First-principles data

(131)-oriented CoNbB<sub>3</sub> surface in Cmcm; r²SCAN; adsorption energy of whole CH4 in r2SCAN: -0.17 eV